compound & space group & case & method & average Poisson strain [%] \\
\hline
Cu5SnSi & No. 123 & -1% uniaxial strain along [110] & r2SCAN meta-GGA & 0.388 \\